{"formula": "EuAgSeF", "sg": "P4/nmm", "xc": "r²SCAN", "interband ε2 (3 eV)": 1.9, "interband ε2 (5 eV)": 7.4}
{"formula": "PoSe2", "sg": "C2/m, #12", "xc": "perturbation theory (r²SCAN)", "electronic permittivity, as AMSET was given it": 21.5}